DFT results

Cd5S2Se2Te (space group R3m) was studied in r2SCAN (remark: without LO-TO splitting), where its highest optical phonon frequency at Γ equals 237 cm⁻¹.
rhombohedral YGaSe2 (space group R-3m) was studied in r2SCAN+rVV10 shifted to the HSE06 gap, where its static refractive index n(0) equals 2.93, its high-frequency dielectric constant equals 8.57, its optical constant n at 589 nm equals 3.31, its long-wavelength Δn equals 0.113, its Δn at 589 nm equals 0.194 and its absorption threshold for vertical transitions at α = 1 μm⁻¹ equals 2.31 eV.
Within HSE06, trigonal BaInGeF (space group P3m1) is found to have a volume of 26.0 Å³ per atom.
Within r2SCAN, Hf4CoGe (space group I422) is found to have a Ge 4p electron count per atom (filled states) of 3.2 and an E_F-referenced center of mass of the occupied Ge 4p partial DOS of -3.38 eV.